First-principles data

| formula | symmetry | theory | result |
|---|---|---|---|
| La5MgZn6 | Immm | DFT (r2SCAN) | elastic constant (C11) 73.6 GPa; elastic constant (C12) 33.2 GPa; elastic constant (C13) 21.6 GPa; elastic constant (C22) 70.7 GPa; elastic constant (C23) 41.0 GPa; elastic constant (C33) 69.4 GPa |
| La2AsP | R-3m | r²SCAN+rVV10 | elastic constant (C11) 133 GPa; elastic constant (C12) 39.3 GPa; elastic constant (C13) 52.0 GPa; elastic constant (C33) 121 GPa; elastic constant (C44) 59.7 GPa; elastic constant (C14) 17.8 GPa |
| Cr3Ti4(PO4)6 | P-1 | r²SCAN+U | elastic constant (C44) 62.9 GPa; elastic constant (C55) 42.6 GPa; elastic constant (C66) 48.4 GPa; elastic constant (C14) -11.2 GPa; elastic constant (C15) -19.7 GPa; elastic constant (C16) 0.4 GPa |
| Cs4Ge(P2S6)2 | C2/c | r²SCAN+rVV10 | elastic constant (C11) 21.4 GPa; elastic constant (C12) 9.6 GPa; elastic constant (C13) 5.8 GPa; elastic constant (C22) 16.6 GPa; elastic constant (C23) 9.4 GPa; elastic constant (C33) 29.6 GPa |
| Ga7Al3 | C2/m | DFT (r2SCAN) | elastic constant (C46) 6.7 GPa |
| P2Se7 | P-1 | r²SCAN+rVV10 | elastic constant (C45) -0.2 GPa; elastic constant (C46) -0.7 GPa; elastic constant (C56) -2.0 GPa |
| Y5Ga4 | C2/m | DFT (r2SCAN) | elastic constant (C44) 64.6 GPa; elastic constant (C55) 40.4 GPa; elastic constant (C66) 53.5 GPa; elastic constant (C15) -11.7 GPa; elastic constant (C25) 7.7 GPa; elastic constant (C35) -18.9 GPa |
| CaFe4(PO4)4 | P1 | r²SCAN+U | elastic constant (C24) -11.4 GPa; elastic constant (C25) -0.2 GPa; elastic constant (C26) -1.2 GPa; elastic constant (C34) -5.9 GPa; elastic constant (C35) 7.4 GPa; elastic constant (C36) -0.6 GPa |
| Sc2Ag3Au | P4mm | DFT (r2SCAN) | elastic constant (C11) 132 GPa; elastic constant (C12) 101 GPa; elastic constant (C13) 75.5 GPa; elastic constant (C33) 189 GPa; elastic constant (C44) 50.5 GPa; elastic constant (C66) 85.8 GPa |
| V3Fe4 | R-3 | DFT (r2SCAN) | elastic constant (C15) 6.5 GPa |
| Sc3Pd4Ga | P4/mmm | DFT (r2SCAN) | elastic constant (C11) 187 GPa; elastic constant (C12) 82.6 GPa; elastic constant (C13) 115 GPa; elastic constant (C33) 150 GPa; elastic constant (C44) 36.8 GPa; elastic constant (C66) 21.2 GPa |
| SrPd3CuB | P6/mmm | DFT (r2SCAN) | elastic constant (C11) 202 GPa; elastic constant (C12) 86.7 GPa; elastic constant (C13) 69.6 GPa; elastic constant (C33) 220 GPa; elastic constant (C44) 41.7 GPa |
| HoSI | Pmmn | r²SCAN+rVV10 | elastic constant (C11) 68.0 GPa; elastic constant (C12) 18.6 GPa; elastic constant (C13) 8.9 GPa; elastic constant (C22) 101 GPa; elastic constant (C23) 13.5 GPa; elastic constant (C33) 16.3 GPa |
| Y2CoPtO6 | P21/c | r²SCAN+U | elastic constant (C44) 88.9 GPa; elastic constant (C55) 51.8 GPa; elastic constant (C66) 67.4 GPa; elastic constant (C15) 7.9 GPa; elastic constant (C25) 4.8 GPa; elastic constant (C35) -12.9 GPa |
| Sr2CaAl2P4 | C2/m | DFT (r2SCAN) | elastic constant (C11) 100 GPa; elastic constant (C12) 22.8 GPa; elastic constant (C13) 21.2 GPa; elastic constant (C22) 131 GPa; elastic constant (C23) 26.2 GPa; elastic constant (C33) 107 GPa |
| Zr2Ni2Cu2InAl | P-4m2 | DFT (r2SCAN) | elastic constant (C11) 238 GPa; elastic constant (C12) 83.6 GPa; elastic constant (C13) 119 GPa; elastic constant (C33) 203 GPa; elastic constant (C44) 75.8 GPa; elastic constant (C66) 40.4 GPa |
| RuPd4Al5 | P4/mmm | DFT (r2SCAN) | elastic constant (C11) 259 GPa; elastic constant (C12) 150 GPa; elastic constant (C13) 135 GPa; elastic constant (C33) 262 GPa; elastic constant (C44) 95.1 GPa; elastic constant (C66) 102 GPa |
| La2NiPtZn4 | Amm2 | DFT (r2SCAN) | elastic constant (C11) 100 GPa; elastic constant (C12) 92.6 GPa; elastic constant (C13) 45.9 GPa; elastic constant (C22) 128 GPa; elastic constant (C23) 61.9 GPa; elastic constant (C33) 115 GPa |
| Cu4FeS4 | I-42m | DFT (r2SCAN) | elastic constant (C11) 123 GPa; elastic constant (C12) 64.5 GPa; elastic constant (C13) 69.2 GPa; elastic constant (C33) 117 GPa; elastic constant (C44) 39.2 GPa; elastic constant (C66) 48.0 GPa |
| CsHS2O7 | P-1 | DFT (r2SCAN) | elastic constant (C24) -0.4 GPa; elastic constant (C25) 1.6 GPa; elastic constant (C26) 1.0 GPa; elastic constant (C34) 0.4 GPa; elastic constant (C35) -1.6 GPa; elastic constant (C36) -0.7 GPa |
| MoIr5 | Cmmm | DFT (r2SCAN) | elastic constant (C44) 257 GPa; elastic constant (C55) 283 GPa; elastic constant (C66) 251 GPa |
| KC6OF5·2H2O | C2/c | r²SCAN+rVV10 | elastic constant (C46) -5.3 GPa |
| TaNb14Ir | Cmmm | DFT (r2SCAN) | elastic constant (C11) 272 GPa; elastic constant (C12) 145 GPa; elastic constant (C13) 144 GPa; elastic constant (C22) 228 GPa; elastic constant (C23) 190 GPa; elastic constant (C33) 229 GPa |
| UMoB4 | Cmmm | DFT (r2SCAN) | elastic constant (C44) 228 GPa; elastic constant (C55) 218 GPa; elastic constant (C66) 217 GPa |
| Nb4Ir5Sb5 | I-4 | DFT (r2SCAN) | elastic constant (C16) -9.4 GPa |
| AuSnF6 | P-1 | r²SCAN+rVV10 | elastic constant (C24) -5.8 GPa; elastic constant (C25) 10.4 GPa; elastic constant (C26) -2.6 GPa; elastic constant (C34) 7.6 GPa; elastic constant (C35) -7.1 GPa; elastic constant (C36) -1.3 GPa |
| C26H19N3O6 | C2 | r²SCAN+rVV10 | elastic constant (C46) 2.4 GPa |
| eta-W3Ni3C | - | DFT (r2SCAN) | elastic constant (C11) 510 GPa; elastic constant (C12) 206 GPa; elastic constant (C44) 140 GPa |
| Sr5Ag2Sn | I4/mcm | DFT (r2SCAN) | elastic constant (C11) 46.3 GPa; elastic constant (C12) 18.4 GPa; elastic constant (C13) 20.8 GPa; elastic constant (C33) 32.0 GPa; elastic constant (C44) 16.7 GPa; elastic constant (C66) 17.5 GPa |
| Ba2SrTe3 | P-3m1 | r²SCAN+rVV10 | elastic constant (C11) 58.4 GPa; elastic constant (C12) 17.4 GPa; elastic constant (C13) 25.1 GPa; elastic constant (C33) 51.6 GPa; elastic constant (C44) 28.6 GPa; elastic constant (C14) 10.9 GPa |
| TbScGe | I4/mmm | DFT (r2SCAN) | elastic constant (C11) 131 GPa; elastic constant (C12) 48.0 GPa; elastic constant (C13) 38.4 GPa; elastic constant (C33) 179 GPa; elastic constant (C44) 48.2 GPa; elastic constant (C66) 67.7 GPa |
| Hf5NbC5 | C2/m | DFT (r2SCAN) | elastic constant (C44) 148 GPa; elastic constant (C55) 161 GPa; elastic constant (C66) 149 GPa; elastic constant (C15) -3.9 GPa; elastic constant (C25) 2.1 GPa; elastic constant (C35) 2.7 GPa |